DFT results

PdZn2 [P4/mmm] was studied in PET-MAD-S 1.6 (machine-learned potential), where its average volume per atom equals 17.1 Å3/atom. AlCuNiCo [F$\bar{4}$3m, No. 216] was studied in DFT-r2SCAN, where its spectral reflectance R(λ) at 450 nm equals 52 %, its spectral reflectance R(λ) at 550 nm equals 62 %, its spectral reflectance R(λ) at 633 nm equals 66 % and its spectral reflectance R(λ) at 650 nm equals 67 %. Within DFT-r2SCAN, C14 Laves phase Re$_{2}$Zr is found to have a phonon energy at 50% accumulation of the 77 K electrical resistivity of 13 meV. Within HSE06 with r2SCAN's spin-orbit shift, PtSe2 on ZrS2 is found to have a calculated energy gap of ZrS$_{2}$ of 1.98 eV and a calculated energy gap of PtSe$_{2}$ of 1.74 eV. Within DFT-r2SCAN, Co$_{3}$Ho$_{2}$Si$_{5}$ [C2/c, No. 15] is found to have a density of states at the Fermi energy of 0.38 per eV per atom. Within DFT-r2SCAN, In$_{5}$Y$_{3}$S$_{12}$ [P2$_{1}$/m, No. 11] is found to have a bulk modulus of 62.8 GPa. Rh2WO6 [P42/mnm] was studied in HSEsol, where its calculated minimum direct energy gap equals 1.27 eV, its calculated energy gap including spin-orbit interaction equals 1.13 eV, its D$_{calc}$ equals 8.59 g/cm³ and its energy relative to competing phases equals -19 meV atom⁻¹. Zr4AuN2 [Cmcm] was studied in DFT-r2SCAN, where its shear modulus G equals 94.5 GPa, its Young modulus equals 242 GPa, its Poisson ratio equals 0.28, its D$_{calc}$ equals 8.72 g/cm³, its bulk modulus equals 186 GPa and its universal anisotropy factor A$_{U}$ equals 0.21. Within DFT-r2SCAN, TlV$_{3}$O$_{12}$Se$_{2}$ [P6$_{3}$, No. 173] is found to have a selenium 4p occupation number per atom of 2.0, a selenium 4p band centre (filled states only, valence band top at zero) of -4.72 eV, an oxygen 2p occupation number per atom of 4.8 and an oxygen 2p band centre (filled states only, valence band top at zero) of -2.51 eV. Within DFT-r2SCAN, Sn$_{2}$CoTa$_{6}$ [P$\bar{6}$2m, No. 189] is found to have a tin 5p occupation number per atom of 3.0 and an E$_{F}$-referenced center of mass of the occupied Sn 5p partial DOS of -3.78 eV. Bi$_{5}$SbTe$_{8}$S [Cm, No. 8] was studied in MACE-MPA-0+D3(BJ) (machine-learned potential), where its enthalpy of formation equals -0.25 eV per atom. HgCd2S3 [Cmc21] (at 300 K) was studied in r2SCAN+rVV10, where its frequency ω at which the normalized cumulative κ$_{L}$ reaches 50% equals 28 1/cm and its frequency ω at which the normalized cumulative κ$_{L}$ reaches 90% equals 101 1/cm. the ZrO$_{2}$–Ba$_{3}$Re interface was studied in r2SCAN with HSE06 band edges (remark: a learned potential made the glass; doubtful), where its φ$_{Bp}$ equals 4.344 eV. Within r2SCAN+rVV10, glassy 54.1PbO–37.8BaO–8.1Bi$_{2}$O$_{3}$ (mol%) (remark: a learned potential made the glass) is found to have a high-frequency relative permittivity (ε$_{∞}$) of 4.64 and a relative permittivity ε$_{r}$ (static) of 15.7. Within DFT-r2SCAN, Nb3W2Mo2 [R-3m] is found to have a shear modulus G of 92.2 GPa, a Young modulus of 246 GPa, a Poisson ratio of 0.33, a D$_{calc}$ of 12 g/cm³, a bulk modulus of 244 GPa and a universal anisotropy factor A$_{U}$ of 0.49. A missing Sn atom in SnZnAg$_{2}$Te$_{4}$ [I$\bar{4}$, No. 82] (at the allowed chemical potentials that minimize its formation energy) was studied in r2SCAN+rVV10 with HSE06 band edges (remark: further charges may be stable), where its formation energy at the VBM for charge state +2 equals 1.70 eV, its formation energy at the VBM for charge state +1 equals 1.94 eV, its formation energy at the VBM for charge state 0 equals 2.00 eV, its formation energy at the VBM for charge state -1 equals 2.59 eV, its formation energy at the VBM for charge state -2 equals 3.33 eV and its formation energy at the VBM for charge state -3 equals 4.15 eV.